With r2SCAN, we obtain for K3CuO2 in I4/mmm, No. 139 a cell volume (12 atoms) of 253.4 Å³ and a volume per atom of 21.12 Å³.

Calculations on WCo3 in P-6m2, No. 187 with HSE06 (remark: doubtful: it relaxed to a cell whose proportions differ from the given one's by over 8%) yield a cell volume (Z = 1) of 54.21 Å³.

With EAM (force field), we obtain for Cu3Ag in C2/m, No. 12 a cell volume of 108.2 Å³ and a number of formula units Z of 2.

With PBE+D3(BJ), we obtain for Cd2Au in I4/mcm a cell volume (Z = 4) of 248.5 Å³ and a volume per atom of 20.71 Å³.

With PBEsol, we obtain for Hg2Cu3S5 in R3m, No. 160 a cell volume (hexagonal axes, Z = 3) of 589.3 Å³ and a volume per atom of 19.64 Å³.

Calculations on TaNb8C3P5SBr in R3m, No. 160 with r²SCAN+D4 yield a cell volume (hexagonal axes) of 867.0 Å³ and a number of atoms in the cell of 57.

Calculations on Y2FeIn in P4/mmm, No. 123 with r2SCAN yield a cell volume (Z = 1) of 96.00 Å³.

With MS-PBEl, we obtain for VTa4MoC6 in P-3m1, No. 164 a cell volume of 127.5 Å³ and a number of atoms in the cell of 12.

Calculations on Sn3As2Te6 in P-3, No. 147 with r²SCAN+rVV10 yield a cell volume (Z = 1) of 362.9 Å³.

With SCAN, we obtain for Mg2In2O5 in P63/mmc, No. 194 a cell volume (Z = 2) of 231.6 Å³ and a volume per atom of 12.87 Å³.

With r2SCAN, we obtain for La2UN3 in Immm, No. 71 a cell volume (Z = 2) of 203.4 Å³.

With r2SCAN, we obtain for CaYAlO4 in R3m, No. 160 a cell volume (hexagonal axes, 21 atoms) of 279.5 Å³ and a volume per atom of 13.31 Å³.

Calculations on wurtzite CdS in P63mc with PBEsol yield a cell volume of 98.82 Å³, a number of atoms in the cell of 4 and a volume per atom of 24.71 Å³.

Calculations on CdIn2HfO6 in P-6m2, No. 187 with MACE-MPA-0 (machine-learned potential) yield a cell volume (Z = 1) of 144.9 Å³.

Calculations on YV3O9 in C2221, No. 20 with r2SCAN yield a cell volume of 757.6 Å³ and a number of formula units Z of 4.

With PET-MAD-S 1.6 (machine-learned potential), we obtain for La4O4TeS in Cmmm a cell volume of 420.4 Å³, a number of formula units Z of 2 and a volume per atom of 21.02 Å³.

With WC, we obtain for TiMoSi4 in P4/mmm, No. 123 a cell volume of 82.17 Å³ and a number of atoms in the cell of 6.

Calculations on Bi3GaO in Pm-3m with vdW-DF3-opt1 yield a cell volume (5 atoms) of 121.9 Å³.

With SCAN, we obtain for HfSiO4 in Cmmm a cell volume (Z = 2) of 120.1 Å³ and a volume per atom of 10.00 Å³.

Calculations on Rb2Na2Pb4Sb3As in Cm, No. 8 with r2SCAN yield a cell volume of 854.4 Å³ and a number of atoms in the cell of 24.

With LDA, we obtain for antiperovskite Mn4N in Pm-3m a cell volume of 48.33 Å³ and a number of formula units Z of 1.

Calculations on Na in Im-3m with revTPSS yield a cell volume of 74.76 Å³ and a number of atoms in the cell of 2.

Calculations on C18H16Cl2N4O2Se2 in P-1, No. 2 with rVV10 yield a cell volume of 480.8 Å³ and a number of atoms in the cell of 44.

Calculations on trigonal Se in P3221 with PBEsol yield a cell volume of 72.12 Å³, a number of atoms in the cell of 3 and a volume per atom of 24.04 Å³.